{"formula": "AgNiCl2F3", "sg": "C2/c", "xc": "r2SCAN+U", "mh* along [101] [m₀]": 1.2, "hole effective mass along a direction 5° from [10−1] [m₀]": 3.0, "b-axis hole effective mass [m₀]": 5.9}